First-principles data

r2SCAN meta-GGA predicts that a (011) slab of Re<sub>3</sub>S<sub>4</sub>Br (P2<sub>1</sub>/c, #14) (terminated by Br over S, from the bulk band edges) has a surface ionisation energy of 6.5 eV.
r2SCAN meta-GGA gives BiO2 (C2/c) a shear modulus G of 45.8 GPa, a Young's modulus E of 115 GPa, a Poisson's coefficient ν of 0.26, a density ρ of 9.34 g/cm3, an incompressibility K of 69.2 GPa and a Ranganathan–Ostoja-Starzewski anisotropy index of 1.9.
r2SCAN meta-GGA predicts that GaHfSe (P4/nmm) has an elastic constant C<sub>11</sub> of 162 GPa, an elastic constant C<sub>12</sub> of 132 GPa, an elastic constant C<sub>13</sub> of 66.2 GPa, an elastic constant C<sub>33</sub> of 185 GPa, an elastic constant C<sub>44</sub> of 75.1 GPa and an elastic constant C<sub>66</sub> of 103 GPa.
r2SCAN meta-GGA gives LiTlTiF6 (#149) a nearest-neighbour bond length d(Ti–F) of 1.88 Å, a nearest-neighbour bond length d(Li–F) of 2.02 Å and a nearest-neighbour bond length d(Tl–F) of 2.79 Å.